LaInTe2 (space group R3m), +2% uniaxial strain along [11-20], other dimensions held by SCAN0 → computed band gap 1.88 eV
La₂YSn₇ intermetallic (space group Cmmm) by DFT (r2SCAN) → resistivity times mean free path along worst axis 72.1 ×10⁻¹⁶ Ω m²